Compound, Space group, Theory, Unit-cell volume [Å³], Number of formula units Z, Volume per atom [Å³]
tetragonal Ba2 Pd1 Rh3 Sn4, "P-4m2, no. 115", r²SCAN, 236.7, 1, 23.67